Calculated properties

r2SCAN gives orthorhombic Ba4MgAg3 (space group Pmm2, No. 25) a free-carrier plasma energy without interband screening of 2.87 eV, a minimum unscreened ħω_p over polarizations of 1.98 eV, a lowest plasmon energy of 7.44 eV, a −ε1/ε2 at 633 nm of 0.86, a percentage of solar radiation absorbed by an opaque slab of 38 % and a visible light transmittance of a 10 nm film of 51 %.

r2SCAN gives orthorhombic Nb12ZnIn3 (space group Pmmm, No. 47) a free-carrier plasma energy without interband screening of 3.18 eV, a minimum unscreened ħω_p over polarizations of 2.98 eV, a lowest plasmon energy of 18.71 eV, a −ε1/ε2 at 633 nm of 0.21, a percentage of solar radiation absorbed by an opaque slab of 36 % and a visible light transmittance of a 10 nm film of 19 %.

r2SCAN predicts that tetragonal Mg3TiIr4 (space group P4/mmm, No. 123) has a free-carrier plasma energy without interband screening of 6.24 eV, a minimum unscreened ħω_p over polarizations of 6.16 eV, a lowest plasmon energy of 19.13 eV, a percentage of solar radiation absorbed by an opaque slab of 39 %, a visible light transmittance of a 10 nm film of 18 % and an energy width ΔE of the hyperbolic window of 0.00 eV.

r2SCAN gives cubic Ag5Zn8 (space group I-43m, No. 217) a free-carrier plasma energy without interband screening of 5.99 eV, a lowest plasmon energy of 9.60 eV, a −ε1/ε2 at 633 nm of 0.60, a percentage of solar radiation absorbed by an opaque slab of 26 %, a visible light transmittance of a 10 nm film of 13 % and a ⟨ε2^inter⟩ (800–2500 nm) of 48.

r2SCAN gives rhombohedral Ba2Ag15Ga2 (space group R-3m, No. 166) a free-carrier plasma energy without interband screening of 4.01 eV, a minimum unscreened ħω_p over polarizations of 3.63 eV, a lowest plasmon energy of 7.54 eV, a −ε1/ε2 at 633 nm of 1.3, a percentage of solar radiation absorbed by an opaque slab of 25 % and a visible light transmittance of a 10 nm film of 38 %.

r2SCAN predicts that MgHfPt4Si2 (space group Amm2) has a free-carrier plasma energy without interband screening of 3.61 eV, a minimum unscreened ħω_p over polarizations of 2.62 eV, a lowest plasmon energy of 19.46 eV, a percentage of solar radiation absorbed by an opaque slab of 51 %, a visible light transmittance of a 10 nm film of 26 % and an energy width ΔE of the hyperbolic window of 0.00 eV.

r2SCAN predicts that rhombohedral Ca3Pt6SiB2 (space group R-3m, No. 166) has a free-carrier plasma energy without interband screening of 4.22 eV, a minimum unscreened ħω_p over polarizations of 3.73 eV, a lowest plasmon energy of 12.86 eV, a −ε1/ε2 at 633 nm of 0.48, a percentage of solar radiation absorbed by an opaque slab of 40 % and a visible light transmittance of a 10 nm film of 36 %.

r2SCAN predicts that Nb2WCr (space group P4/mmm) has a free-carrier plasma energy without interband screening of 6.43 eV, a minimum unscreened ħω_p over polarizations of 6.31 eV, a lowest plasmon energy of 13.67 eV, a percentage of solar radiation absorbed by an opaque slab of 36 %, a visible light transmittance of a 10 nm film of 18 % and an energy width ΔE of the hyperbolic window of 0.00 eV.

r2SCAN predicts that cubic Th3HgC (space group Pm-3m, No. 221) has a free-carrier plasma energy without interband screening of 4.42 eV, a lowest plasmon energy of 9.25 eV, a −ε1/ε2 at 633 nm of 0.18, a percentage of solar radiation absorbed by an opaque slab of 39 %, a visible light transmittance of a 10 nm film of 20 % and a ⟨ε2^inter⟩ (800–2500 nm) of 32.

r2SCAN gives tetragonal Ca2RhN2 (space group I4/mmm, No. 139) a free-carrier plasma energy without interband screening of 2.37 eV, a minimum unscreened ħω_p over polarizations of 1.68 eV, a lowest plasmon energy of 11.94 eV, a percentage of solar radiation absorbed by an opaque slab of 59 %, a visible light transmittance of a 10 nm film of 31 % and an energy width ΔE of the hyperbolic window of 0.51 eV.

r2SCAN predicts that tetragonal BaAuSnGe2 (space group I4mm, No. 107) has a free-carrier plasma energy without interband screening of 4.84 eV, a minimum unscreened ħω_p over polarizations of 2.65 eV, a lowest plasmon energy of 11.49 eV, a −ε1/ε2 at 633 nm of 0.23, a percentage of solar radiation absorbed by an opaque slab of 40 % and a visible light transmittance of a 10 nm film of 27 %.

r2SCAN predicts that rhombohedral Ti2InS (space group R3m, No. 160) has a free-carrier plasma energy without interband screening of 3.20 eV, a minimum unscreened ħω_p over polarizations of 1.97 eV, a lowest plasmon energy of 18.17 eV, a percentage of solar radiation absorbed by an opaque slab of 46 %, a visible light transmittance of a 10 nm film of 21 % and an energy width ΔE of the hyperbolic window of 0.00 eV.

r2SCAN gives orthorhombic Sr2AuZn2 (space group Amm2, No. 38) a free-carrier plasma energy without interband screening of 4.70 eV, a minimum unscreened ħω_p over polarizations of 4.62 eV, a lowest plasmon energy of 9.61 eV, a −ε1/ε2 at 633 nm of 0.92, a percentage of solar radiation absorbed by an opaque slab of 34 % and a visible light transmittance of a 10 nm film of 47 %.

r2SCAN predicts that orthorhombic Rh3B2 (space group Fdd2, No. 43) has a free-carrier plasma energy without interband screening of 4.95 eV, a minimum unscreened ħω_p over polarizations of 4.21 eV, a −ε1/ε2 at 633 nm of 0.19, a percentage of solar radiation absorbed by an opaque slab of 40 %, a visible light transmittance of a 10 nm film of 29 % and an energy width ΔE of the hyperbolic window of 0.00 eV.

r2SCAN gives SrPdIn5 (space group P4/mmm) a free-carrier plasma energy without interband screening of 5.54 eV, a minimum unscreened ħω_p over polarizations of 4.92 eV, a lowest plasmon energy of 11.42 eV, a −ε1/ε2 at 633 nm of 0.97, a percentage of solar radiation absorbed by an opaque slab of 27 % and a visible light transmittance of a 10 nm film of 22 %.

r2SCAN predicts that orthorhombic ScSn5 (space group Cmmm, No. 65) has a free-carrier plasma energy without interband screening of 6.49 eV, a minimum unscreened ħω_p over polarizations of 5.89 eV, a lowest plasmon energy of 13.74 eV, a −ε1/ε2 at 633 nm of 0.75, a percentage of solar radiation absorbed by an opaque slab of 22 % and a visible light transmittance of a 10 nm film of 14 %.

r2SCAN predicts that tetragonal Sr2Pd5As2 (space group P4/mmm, No. 123) has a free-carrier plasma energy without interband screening of 4.13 eV, a lowest plasmon energy of 11.60 eV, a percentage of solar radiation absorbed by an opaque slab of 48 %, a visible light transmittance of a 10 nm film of 36 %, an energy width ΔE of the hyperbolic window of 0.00 eV and a ⟨ε2^inter⟩ (800–2500 nm) of 18.

r2SCAN predicts that orthorhombic LaSc3Au2 (space group Pmc2_1, No. 26) has a free-carrier plasma energy without interband screening of 2.11 eV, a minimum unscreened ħω_p over polarizations of 1.50 eV, a lowest plasmon energy of 11.88 eV, a −ε1/ε2 at 633 nm of 0.20, a percentage of solar radiation absorbed by an opaque slab of 44 % and a visible light transmittance of a 10 nm film of 30 %.

r2SCAN predicts that cubic YPt4In (space group F-43m, No. 216) has a free-carrier plasma energy without interband screening of 3.62 eV, a lowest plasmon energy of 12.85 eV, a percentage of solar radiation absorbed by an opaque slab of 42 %, a visible light transmittance of a 10 nm film of 14 % and a ⟨ε2^inter⟩ (800–2500 nm) of 38.

r2SCAN predicts that Y3RhCu2 (space group P-3m1) has a free-carrier plasma energy without interband screening of 5.15 eV, a minimum unscreened ħω_p over polarizations of 5.04 eV, a lowest plasmon energy of 11.92 eV, a −ε1/ε2 at 633 nm of 0.44, a percentage of solar radiation absorbed by an opaque slab of 41 % and a visible light transmittance of a 10 nm film of 45 %.

r2SCAN+rVV10 gives monoclinic La6IrP2S3 (space group C2/m, No. 12) a free-carrier plasma energy without interband screening of 2.17 eV, a minimum unscreened ħω_p over polarizations of 1.46 eV, a lowest plasmon energy of 12.02 eV, a percentage of solar radiation absorbed by an opaque slab of 63 %, a visible light transmittance of a 10 nm film of 58 % and an energy width ΔE of the hyperbolic window of 0.00 eV.

r2SCAN predicts that hexagonal SrMgAg2 (space group P6_3/mmc, No. 194) has a free-carrier plasma energy without interband screening of 5.60 eV, a minimum unscreened ħω_p over polarizations of 4.23 eV, a lowest plasmon energy of 4.31 eV, a spectral width of the transmission window above the plasmon of 0.00 eV, a −ε1/ε2 at 633 nm of 2.0 and a percentage of solar radiation absorbed by an opaque slab of 22 %.

r2SCAN predicts that orthorhombic SrAcPt2 (space group Amm2, No. 38) has a free-carrier plasma energy without interband screening of 4.20 eV, a minimum unscreened ħω_p over polarizations of 3.84 eV, a lowest plasmon energy of 6.85 eV, a percentage of solar radiation absorbed by an opaque slab of 52 %, a visible light transmittance of a 10 nm film of 29 % and an energy width ΔE of the hyperbolic window of 0.00 eV.

r2SCAN predicts that tetragonal LaScPt (space group P4/nmm, No. 129) has a free-carrier plasma energy without interband screening of 4.16 eV, a minimum unscreened ħω_p over polarizations of 3.49 eV, a lowest plasmon energy of 11.58 eV, a −ε1/ε2 at 633 nm of 0.15, a percentage of solar radiation absorbed by an opaque slab of 45 % and a visible light transmittance of a 10 nm film of 29 %.

r2SCAN predicts that orthorhombic ordered Ta1.5Nb1.5Ru (space group Immm, No. 71) has a free-carrier plasma energy without interband screening of 5.37 eV, a minimum unscreened ħω_p over polarizations of 4.32 eV, a lowest plasmon energy of 22.02 eV, a −ε1/ε2 at 633 nm of 0.09, a percentage of solar radiation absorbed by an opaque slab of 36 % and a visible light transmittance of a 10 nm film of 18 %.

r2SCAN predicts that tetragonal Pd4As (space group P-42_1c, No. 114) has a free-carrier plasma energy without interband screening of 3.36 eV, a minimum unscreened ħω_p over polarizations of 2.33 eV, a −ε1/ε2 at 633 nm of 0.35, a percentage of solar radiation absorbed by an opaque slab of 39 %, a visible light transmittance of a 10 nm film of 27 % and an energy width ΔE of the hyperbolic window of 0.00 eV.

r2SCAN predicts that orthorhombic LaZn3In (space group Cmme, No. 67) has a free-carrier plasma energy without interband screening of 4.71 eV, a minimum unscreened ħω_p over polarizations of 4.63 eV, a lowest plasmon energy of 12.25 eV, a −ε1/ε2 at 633 nm of 0.11, a percentage of solar radiation absorbed by an opaque slab of 40 % and a visible light transmittance of a 10 nm film of 24 %.

r2SCAN gives Sc5Mg4Cu (space group P4/mmm) a free-carrier plasma energy without interband screening of 3.42 eV, a minimum unscreened ħω_p over polarizations of 3.32 eV, a lowest plasmon energy of 12.06 eV, a −ε1/ε2 at 633 nm of 0.27, a percentage of solar radiation absorbed by an opaque slab of 41 % and a visible light transmittance of a 10 nm film of 33 %.

r2SCAN predicts that cubic Ta3Fe (space group Pm-3n, No. 223) has a free-carrier plasma energy without interband screening of 2.00 eV, a lowest plasmon energy of 21.17 eV, a −ε1/ε2 at 633 nm of 0.34, a percentage of solar radiation absorbed by an opaque slab of 33 %, a visible light transmittance of a 10 nm film of 14 % and a ⟨ε2^inter⟩ (800–2500 nm) of 69.

r2SCAN predicts that monoclinic Pd2Au8Sn (space group C2/m, No. 12) has a free-carrier plasma energy without interband screening of 6.19 eV, a minimum unscreened ħω_p over polarizations of 5.94 eV, a −ε1/ε2 at 633 nm of 0.71, a percentage of solar radiation absorbed by an opaque slab of 29 %, a visible light transmittance of a 10 nm film of 31 % and an energy width ΔE of the hyperbolic window of 0.00 eV.

r2SCAN gives Ag2Au3Sn2 (space group P-1) a free-carrier plasma energy without interband screening of 5.99 eV, a minimum unscreened ħω_p over polarizations of 5.48 eV, a lowest plasmon energy of 10.76 eV, a −ε1/ε2 at 633 nm of 0.47, a percentage of solar radiation absorbed by an opaque slab of 30 % and a visible light transmittance of a 10 nm film of 20 %.

r2SCAN gives rhombohedral Pd6BiSe (space group R-3m, No. 166) a free-carrier plasma energy without interband screening of 4.27 eV, a minimum unscreened ħω_p over polarizations of 3.93 eV, a percentage of solar radiation absorbed by an opaque slab of 40 %, a visible light transmittance of a 10 nm film of 24 %, an energy width ΔE of the hyperbolic window of 0.00 eV and a ⟨ε2^inter⟩ (800–2500 nm) of 39.